DFT results

Q: What does DFT-r2SCAN give for Y<sub>3</sub>Ge<sub>3</sub>Si<sub>2</sub> (space group P-62m, #189)?
A: The field gradient Vzz (Y) is 2.37 ×10²¹ V/m², the field gradient's asymmetry (Y) is 0.68, the field gradient Vzz (Ge) is -10.1 ×10²¹ V/m², the field gradient's asymmetry (Ge) is 0.15, the quadrupole coupling size (Ge) is 48.1 MHz and the highest NQR line (Ge) is 8.00 MHz.

Q: What does DFT-r2SCAN give for RuZrAcO<sub>6</sub> (space group P312, #149)?
A: The magnetic moment is 0.0 μB per atom.

Q: What does r2SCAN+rVV10 give for CaAg<sub>2</sub>Cs<sub>3</sub>Br<sub>9</sub> (space group P-3m1, #164)?
A: The mean Bader charge (Cs) is 0.86 e, the mean Bader charge (Ag) is 0.68 e, the mean Bader charge (Ca) is 1.53 e and the mean Bader charge (Br) is -0.61 e.

Q: What does r2SCAN+rVV10 with HSE06 band edges give for CuAu(101) bonded to SrMoO<sub>4</sub>(001)?
A: The electron barrier is 1.42 eV.

Q: What does DFT-r2SCAN give for NiRbSbF<sub>6</sub> (space group P3, #143)?
A: The volume is 17 Å³ per atom.

Q: What does DFT-r2SCAN give for ZnLiRbO<sub>2</sub> (space group I-4m2, #119)?
A: The bulk over shear modulus is 2.12, the longitudinal sound speed is 4.51 km/s, the transverse sound speed is 2.42 km/s, the mean sound speed is 2.71 km/s, the Debye temperature is 334 K and the minimum lattice thermal conductivity is 0.90 W/(m K).

Q: What does DFT-r2SCAN give for double perovskite SnMgLa<sub>2</sub>O<sub>6</sub>?
A: The r2SCAN gap without the coupling is 4.81 eV.

Task: estimate the r2SCAN+U result for Ca3Zn2V3O12 (space group I41/acd).
Answer: volume 12 Å³ per atom

Q: What does HSE03 give for the (11-20) surface of RuNiCu2 (space group R3m) (7.7 Å film) (remark: doubtful: the cells may be in different spin or electronic states, so their differences needn't come from the stated change)?
A: The work function is 4.3 eV.

Q: What does r2SCAN with spin–orbit coupling give for electrons in the conduction band of Al<sub>2</sub>SrBa<sub>2</sub>As<sub>4</sub> (space group C2/m, #12) (remark: The undoped crystal's own electrons and holes change the coefficient by 10 μV/K or more up to 10¹⁸ per cm³ at 600 K and up to 10¹⁹ at 900 K, and the second set's often at heavier doping and lower temperature too. Those values hang on the gap, and on giving electrons and holes the same relaxation time. r2SCAN usually makes a gap too narrow. HSE06 gives these bands a gap of 0.76 eV)?
A: The Seebeck coefficient at 600 K (doping 1e+18 per cm³) is -438 μV/K, the Seebeck coefficient at 600 K (doping 1e+19 per cm³) is -303 μV/K and the Seebeck coefficient at 600 K (doping 1e+20 per cm³) is -136 μV/K.

Q: What does r2SCAN+rVV10 give for SnGe<sub>3</sub>Si<sub>6</sub> (space group Imm2, #44) (+3% (100) biaxial strain, out-of-plane dimension fixed)?
A: The energy relative to the unstrained cell is 24.43 meV/atom and the mean in-plane stress, positive in tension is 5.562 GPa.

Q: What does r2SCAN+rVV10 shifted to the HSE06 gap give for ScRbPo<sub>2</sub> (space group R-3m, #166)?
A: The refractive index at long wavelengths is 2.81, the electronic permittivity is 7.88, the refractive index at 589 nm is 3.61, the birefringence at long wavelengths is 0.298, the birefringence at 589 nm is 0.914 and the onset of direct absorption at 1 per μm is 1.90 eV.

Task: estimate the r2SCAN+SOC result for Al<sub>2</sub>CuIr (space group Cmme, #67) (1.5 GPa).
Answer: volume 13 Å³ per atom

Q: What does r2SCAN with spin–orbit coupling give for Ag<sub>2</sub>TlKBr<sub>6</sub> (space group R3, #146)?
A: The valence spin splitting is 31 meV, the conduction spin splitting is 0.00 meV and the conduction spin splitting coefficient α is 0.08 eV Å.

Q: What does r2SCAN+rVV10 give for P42/mnm IrO2(100) on Cmce P(010)?
A: The shortest distance across is 1.59 Å and the interface dipole is 2.06 eV.

Q: What does r2SCAN+rVV10 give for PdSCl<sub>2</sub> (space group P-1, #2)?
A: The electron density of states mass is 6.1 m_e, the effective density of conduction states at 300 K is 3.8e+20 per cm³, the distance to the next conduction band is 0.01 eV, the hole mass is 3.4 m_e, the hole density of states mass is 10 m_e and the effective density of valence states at 300 K is 8e+20 per cm³.

Q: What does HSE06 with spin–orbit coupling give for electrons in the conduction band of lithium metatantalate (LiTaO<sub>3</sub>) (space group P2<sub>1</sub>3, #198)?
A: The Seebeck coefficient at 300 K (doping 1e+18 per cm³) is -701 μV/K, the Seebeck coefficient at 300 K (doping 1e+19 per cm³) is -503 μV/K, the Seebeck coefficient at 300 K (doping 1e+20 per cm³) is -307 μV/K and the Seebeck coefficient at 300 K (doping 1e+21 per cm³) is -129 μV/K.

Task: estimate the DFT-HSE06 result for C<sub>14</sub>H<sub>14</sub>B<sub>2</sub>N<sub>2</sub>NiO<sub>8</sub>S<sub>4</sub> (space group P-1, #2).
Answer: calculated least direct gap 2.32 eV and calculated band gap with spin-orbit coupling 2.30 eV

Q: What does r2SCAN+U give for Rb5Fe3O6 (space group I-42d)?
A: The magnetisation is 0.13 T.

Task: estimate the DFT-r2SCAN result for ε-tricobalt nitride (remark: doubtful).
Answer: lowest optical phonon at the zone centre (negative if imaginary) -669.9 cm⁻¹

Task: estimate the DFT-r2SCAN result for D022 zirconium trialuminide.
Answer: field gradient Vzz (Zr) -4.13 ×10²¹ V/m², field gradient's asymmetry (Zr) 0.00, quadrupole coupling size (Zr) 17.6 MHz and highest NQR line (Zr) 5.27 MHz

Task: estimate the r2SCAN with spin–orbit coupling result for electrons in Cd2Os(CN)6 (space group P-31m).
Answer: Seebeck coefficient at 600 K (doping 1e+18 per cm³) -562 μV/K, Seebeck coefficient at 600 K (doping 1e+19 per cm³) -367 μV/K, Seebeck coefficient at 600 K (doping 1e+20 per cm³) -195 μV/K and Seebeck coefficient at 600 K (doping 1e+21 per cm³) -110 μV/K

Task: estimate the DFT-HSE06 result for the (-111) facet of hafnium titanate (HfTiO<sub>4</sub>) (space group P-1, #2) (O termination above O and O, from the bulk band edges).
Answer: surface ionization energy 8.5 eV

Task: estimate the DFT-r2SCAN result for Ti7Rh (space group Immm).
Answer: volume 17 Å³ per atom